Calculated properties

Rb₄Nb₄SbO₆(B₂O₅)₃(BO₃) [P1] | r²SCAN | single-particle level of the hole polaron measured from the VBM 2.54 eV | self-trapped hole (STH) binding energy 1.11 eV
orthorhombic lanthanum orthotantalate | r²SCAN | single-particle level of the hole polaron measured from the VBM 2.09 eV | self-trapped hole (STH) binding energy 0.667 eV
DyPaO4 [P4/mmm] | r²SCAN | single-particle level of the hole polaron measured from the VBM 0.86 eV | self-trapped hole (STH) binding energy 0.006 eV
γ-tin(II) fluoride [P4₁2₁2] | r²SCAN | single-particle level of the hole polaron measured from the VBM 2.34 eV | self-trapped hole (STH) binding energy 0.76 eV